r2SCAN run on Zn2SrGeSi [I4mm] finished: elastic constant (C11) = 124 GPa, elastic constant (C12) = 34.1 GPa, elastic constant (C13) = 39.6 GPa, elastic constant (C33) = 129 GPa, elastic constant (C44) = 39.3 GPa, elastic constant (C66) = 35.4 GPa
r2SCAN run on Ti8V2Fe [C2/m] finished: elastic constant (C46) = 7.1 GPa
PBEsol+U run on V5CuO12 [C2] finished: elastic constant (C46) = -3.3 GPa
r2SCAN run on NbCa2N3 [C2/c] finished: elastic constant (C11) = 326 GPa, elastic constant (C12) = 73.1 GPa, elastic constant (C13) = 83.2 GPa, elastic constant (C22) = 116 GPa, elastic constant (C23) = 73.8 GPa, elastic constant (C33) = 343 GPa
r2SCAN run on InZr3S [Cmcm] finished: elastic constant (C44) = 39.8 GPa, elastic constant (C55) = 61.0 GPa, elastic constant (C66) = 93.5 GPa
r2SCAN run on Pt4Y2La [Immm] finished: elastic constant (C11) = 131 GPa, elastic constant (C12) = 86.2 GPa, elastic constant (C13) = 91.5 GPa, elastic constant (C22) = 163 GPa, elastic constant (C23) = 117 GPa, elastic constant (C33) = 168 GPa
r2SCAN run on Ag6Si2O7 (silver pyrosilicate) [C2/m] (remark: elastically unstable) finished: elastic constant (C46) = -4.2 GPa
r2SCAN run on InZnY [P63mc] finished: elastic constant (C11) = 147 GPa, elastic constant (C12) = 47.6 GPa, elastic constant (C13) = 35.0 GPa, elastic constant (C33) = 117 GPa, elastic constant (C44) = 65.2 GPa
r2SCAN+rVV10 run on SrSnSe2 [Pmc21] finished: elastic constant (C11) = 78.5 GPa, elastic constant (C12) = 39.1 GPa, elastic constant (C13) = 23.7 GPa, elastic constant (C22) = 63.9 GPa, elastic constant (C23) = 8.6 GPa, elastic constant (C33) = 75.4 GPa
r2SCAN run on Zr5CuBi3 [P63/mcm] finished: elastic constant (C11) = 204 GPa, elastic constant (C12) = 74.9 GPa, elastic constant (C13) = 55.8 GPa, elastic constant (C33) = 222 GPa, elastic constant (C44) = 52.6 GPa
r2SCAN run on Mo4Nd2TlLiO16 [C2/c] finished: elastic constant (C46) = -3.6 GPa
r2SCAN run on Cd2O3H3Cl [Pnma] finished: elastic constant (C44) = 22.8 GPa, elastic constant (C55) = 15.8 GPa, elastic constant (C66) = 10.4 GPa